Calculated properties

We ran DFT (r2SCAN) on tantalum arsenide in Pnma and found that its cell volume (8 atoms) is 142.5 Å³.
We ran LAK on Bi4O4TeS in Cmmm and found that its cell volume is 401.9 Å³, its number of atoms in the cell is 20 and its volume per atom is 20.10 Å³.
We ran hybrid DFT (HSE06) on Sc6FeCoAg4 in Amm2 and found that its cell volume (Z = 2) is 442.8 Å³.
When LiAgF2 in P4/mmm is calculated with DFT-PBEsol, the cell volume (Z = 1) is 45.97 Å³.
When HfNi2Si2 in I4/mmm is calculated with DFT-PBEsol, the cell volume is 132.3 Å³ and the number of atoms in the cell is 10.
When In4AlAs4Sb in R3m is calculated with DFT (r2SCAN), the cell volume (hexagonal axes) is 859.6 Å³ and the number of atoms in the cell is 30.
When NaSr5Mn6O18 in P63 is calculated with DFT (r2SCAN), the cell volume is 690.6 Å³, the number of atoms in the cell is 60 and the volume per atom is 11.51 Å³.
We ran CHGNet 0.3.0 (machine-learned potential) on BaTa4C6 in P4/mmm and found that its cell volume is 167.2 Å³, its number of formula units Z is 1 and its volume per atom is 15.20 Å³.
When beta-magnesium pyrophosphate in C2/m is calculated with DFT (r2SCAN), the cell volume is 234.5 Å³, the number of formula units Z is 2 and the volume per atom is 10.66 Å³.
When Pt2SSe3 in Pm is calculated with HSE06+D3, the cell volume is 243.2 Å³ and the number of formula units Z is 2.
We ran DFT (r2SCAN) on LiAlS2 in P1 and found that its cell volume is 394.8 Å³, its number of formula units Z is 5 and its volume per atom is 19.74 Å³.
When YBC in P-6m2 is calculated with BEEF-vdW, the cell volume (Z = 1) is 32.01 Å³.